Calculated properties

C16H4Cl4N4 in P-1 | r2SCAN+D3(BJ) | cell volume: 350.3 Å³ | number of atoms in the cell: 28
Hf2AlSi2 (hafnium aluminum silicide) in Immm | r2SCAN meta-GGA | unit cell volume: 165.4 Å³ | number of formula units Z: 2
In5As3Sb2 in Cm | DFT (PBE) | unit cell volume: 645.2 Å³ | number of formula units Z: 2 | volume per atom: 32.26 Å³
Zr2Fe3Ge (zirconium iron germanide) in P63/mmc | DFT (PBE) | unit cell volume (12 atoms): 178.3 Å³ | volume per atom: 14.86 Å³
MgBe2P2 (magnesium beryllium phosphide) in P-3m1 | LAK | conventional cell volume (Z = 1): 71.40 Å³ | volume per atom: 14.28 Å³
MnAlPb intermetallic in P4/nmm | DFT (PBE) | cell volume V: 115.8 Å³ | number of atoms in the cell: 6
ZrSi5C6 in P3m1 | PET-OMat-S (machine-learned potential) | conventional cell volume: 137.4 Å³ | number of formula units Z: 1
Ba2LaSbO6 in Fm-3m | HSE06 hybrid DFT | conventional cell volume: 646.5 Å³ | number of formula units Z: 4
LiTiP2S6 in C2 | r2SCAN+rVV10 | unit-cell volume: 403.6 Å³ | number of atoms in the cell: 20
BaTa3Nb5O14 in Pmc21 | r2SCAN meta-GGA | unit cell volume (Z = 2): 573.2 Å³
AuZn5 intermetallic in P21/m | DFT (PBEsol) | cell volume (Z = 2): 175.2 Å³
LuScSi2O7 in C2 | DFT (PBE) | unit-cell volume: 269.9 Å³ | number of atoms in the cell: 22
Ti12GeW2O32 in C2 | r2SCAN+rVV10 | unit cell volume: 980.4 Å³ | number of formula units Z: 2 | volume per atom: 10.43 Å³
Cs6MnTe4 (cesium manganese telluride) in P63mc | r2SCAN+rVV10 | volume of the unit cell (Z = 2): 1066 Å³
Ag4Zn2Si2Se7S in P1 | DFT (PBEsol) | volume of the unit cell (16 atoms): 368.8 Å³
TaWN (tantalum tungsten nitride) in P4/nmm | PET-OMat-S (machine-learned potential) | unit cell volume (Z = 2): 75.96 Å³ | volume per atom: 12.66 Å³